[r2SCAN+U+rVV10] Mn(H2SO4)2(HSO4)2 (space group P2_1/c): volume per atom = 10.8 Å^3/atom
[r²SCAN] B2SO6 (space group Ibam): rms vibrational amplitude of boron along a single axis at T = 0 K = 0.055 Å, rms vibrational amplitude of sulfur along a single axis at T = 0 K = 0.039 Å, rms vibrational amplitude of oxygen along a single axis at T = 0 K = 0.055 Å